Calculated properties

Crystal, Symmetry, Method, Result
ordered Hf0.5Ti1.5Ga, Pmc21, PET-OMAD-S (machine-learned potential), cell volume (12 atoms) 203.9 Å³
LaYAl2O6, P4/mmm, r²SCAN, unit cell volume 104.2 Å³; number of formula units Z 1